First-principles data

[PET-OMat-S (machine-learned potential)] TiZr3Pd2 in P4mm: unit cell volume = 115.2 Å³, number of atoms in the cell = 6
[DFT (PBE)] tetragonal CaF2 (calcium fluoride) in I4/mmm, no. 139: conventional cell volume (6 atoms) = 74.34 Å³, volume per atom = 12.39 Å³
[DFT (PBEsol)] cubic CsSbN2 in Fd-3m, no. 227: unit cell volume = 705.7 Å³, number of formula units Z = 8
[r2SCAN meta-GGA] rhombohedral YTlSTe in R3m, no. 160: unit-cell volume (hexagonal axes) = 370.4 Å³, number of formula units Z = 3